MoMn2Al (Fm-3m) by GGA-PBEsol → volume of the unit cell 197.6 Å³, number of formula units Z 4
B2Al4N5P (P3m1) by HSE06 hybrid DFT → volume of the unit cell (12 atoms) 123.5 Å³
B7As3Sb4 (R3) by PET-OMat-S (machine-learned potential) → volume of the unit cell (hexagonal axes, 42 atoms) 688.2 Å³
Sr2Sc2Si2PN5 (P1) by GGA-PBEsol → volume of the unit cell 180.2 Å³, number of atoms in the cell 12
YGaH6 (R-3m) by HSE06 hybrid DFT → volume of the unit cell (hexagonal axes, Z = 3) 205.7 Å³, volume per atom 8.570 Å³
Pt5SbTe4 (R3m) by r2SCAN meta-GGA → volume of the unit cell (hexagonal axes) 718.5 Å³, number of formula units Z 3
Y2Zn2Cu (C2/m) by DFT-LDA → volume of the unit cell 383.0 Å³, number of atoms in the cell 20
BeSe (P42/mnm) by PET-MAD-S 1.6 (machine-learned potential) → volume of the unit cell 143.9 Å³, number of formula units Z 4
Ga4AlBAs4Sb2 (Cm) by r2SCAN meta-GGA → volume of the unit cell (Z = 2) 550.5 Å³
Cd3HgTe4 (R3m) by Stillinger-Weber (force field) → volume of the unit cell (hexagonal axes, 24 atoms) 813.8 Å³
Cs2LiSb (Cmcm) by PET-MAD-S 1.6+D3(BJ) (machine-learned potential) → volume of the unit cell (Z = 4) 674.8 Å³, volume per atom 42.17 Å³
CuScCl4 (I-4) by GGA-PBEsol (remark: doubtful: it relaxed to a cell whose proportions differ from the given one's by over 8%) → volume of the unit cell 312.5 Å³, number of atoms in the cell 12, volume per atom 26.04 Å³